r²SCAN with HSE06 band edges gives vanadium on the arsenic site in Al2As2Ga2O9 (No. 55) (in the growth that favours it most) a formation energy with Fermi level in mid gap of 2.05 eV.
r²SCAN with HSE06 band edges predicts that boron on the oxygen site in α-aluminum(III) oxide (No. 167) (in the growth that favours it most) (remark: further charges may be stable) has a formation energy with Fermi level in mid gap of 5.31 eV.
r²SCAN+rVV10 with HSE06 band edges predicts that lithium on the cadmium site in CdCsErTe3 (No. 63) (in the growth that favours it most) has a formation energy with Fermi level in mid gap of -0.37 eV.
r²SCAN with HSE06 band edges predicts that N on S's site in BaAgScS3 (Pnma) (site 4c at 0.41 0.25 0.07, in the growth that favours it most) has a formation energy with Fermi level in mid gap of 2.66 eV.
r²SCAN with HSE06 band edges gives arsenic on the silicon site in 8H-carborundum (No. 186) (site 2b at 1/3 2/3 0.38, in the growth that favours it most) (remark: further charges may be stable) a formation energy with Fermi level in mid gap of 1.40 eV.
r²SCAN+rVV10 with HSE06 band edges predicts that chromium on the indium site in Ba2InSbSe5 (No. 36) (in the growth that favours it most) (remark: further charges may be stable; By its imaginary polar vibration the perfect crystal would distort at 0 K, and these numbers are for the undistorted form) has a formation energy with Fermi level in mid gap of 0.97 eV.
r²SCAN+rVV10 with HSE06 band edges gives tin on the indium site in CuPt-ordered InAs0.5P0.5 (site 3a at 0 0 0, in the growth that favours it most) a formation energy with Fermi level in mid gap of -0.20 eV.
r²SCAN+rVV10 with HSE06 band edges predicts that Se vacancy in SrLaAsSe (R3m) (in the growth that favours it most) (remark: further charges may be stable) has a formation energy with Fermi level in mid gap of -0.31 eV.
r²SCAN with HSE06 band edges gives a gallium monovacancy in AgGaHg2S4 (No. 121) (in the growth that favours it most) (remark: further charges may be stable) a formation energy with Fermi level in mid gap of 1.64 eV.
r²SCAN with HSE06 band edges predicts that a gallium monovacancy in ordered Ga0.25Al0.75N (No. 215) (in the growth that favours it most) has a formation energy with Fermi level in mid gap of 7.46 eV.
r²SCAN+rVV10 with HSE06 band edges gives Si on Mo's site in 2H-MoS2 (P63/mmc) (in the growth that favours it most) a formation energy with Fermi level in mid gap of 3.26 eV.
r²SCAN with HSE06 band edges predicts that S on Se's site in Mg6Se5S (C2/m) (site 4g at 0 0.33 0, in the growth that favours it most) has a formation energy with Fermi level in mid gap of 0.05 eV.
r²SCAN with HSE06 band edges predicts that potassium on the barium site in BaO10Sc2Si3 (No. 11) (in the growth that favours it most) (remark: further charges may be stable) has a formation energy with Fermi level in mid gap of -0.49 eV.
r²SCAN with HSE06 band edges gives an oxygen monovacancy in Ag3As2InO8 (No. 12) (site 4i at 0.24 0 0.1, in equilibrium with the phases into which the crystal would decompose) (remark: further charges may be stable; The perfect crystal gains by a distortion that a defect or a carrier set off in another calculation, so it is probably unstable at 0 K, and these numbers are for the undistorted form) a formation energy with Fermi level in mid gap of 0.73 eV.
r²SCAN+rVV10 with HSE06 band edges predicts that nitrogen on the tellurium site in ordered ZnTe0.5Se0.5 (No. 122) (in the growth that favours it most) has a formation energy with Fermi level in mid gap of 1.66 eV.
r²SCAN with HSE06 band edges gives sodium on the strontium site in β-strontium imide (in the growth that favours it most) (remark: further charges may be stable) a formation energy with Fermi level in mid gap of 0.95 eV.
r²SCAN with HSE06 band edges gives antisite indium on the copper sublattice in α-copper indium selenide (in the growth that favours it most) (remark: further charges may be stable) a formation energy with Fermi level in mid gap of 0.26 eV.
r²SCAN+rVV10 with HSE06 band edges gives sulfur on the nitrogen site in CdCON2H4Cl2 (No. 2) (site 2i at 0.48 0.06 0.8, in equilibrium with the phases into which the crystal would decompose) a formation energy with Fermi level in mid gap of 3.13 eV.
r²SCAN+rVV10 with HSE06 band edges gives nitrogen on the sulfur site in diantimony trisulfide (No. 12) (site 4i at 0.15 0 0.17, in the growth that favours it most) (remark: further charges may be stable) a formation energy with Fermi level in mid gap of 2.14 eV.
r²SCAN+rVV10 with HSE06 band edges predicts that silicon on the gallium site in Cu2Ga2STe3 (No. 5) (in the growth that favours it most) has a formation energy with Fermi level in mid gap of 0.98 eV.
r²SCAN+rVV10 with HSE06 band edges gives carbon on the arsenic site in As2Ba2Mg (No. 36) (site 4a at 0 0.17 0.71, in the growth that favours it most) a formation energy with Fermi level in mid gap of 2.36 eV.
r²SCAN+rVV10 with HSE06 band edges gives antisite germanium on the silicon sublattice in Ge2S4Si (No. 14) (in the growth that favours it most) a formation energy with Fermi level in mid gap of 0.17 eV.
r²SCAN with HSE06 band edges gives a native gallium interstitial in CuAu-ordered In0.5Ga0.5P (No. 115) (in the growth that favours it most) (remark: further charges may be stable) a formation energy with Fermi level in mid gap of 2.95 eV.
r²SCAN+rVV10 with HSE06 band edges predicts that antimony on the tellurium site in Hf2S6Te (No. 12) (in the growth that favours it most) has a formation energy with Fermi level in mid gap of -0.27 eV.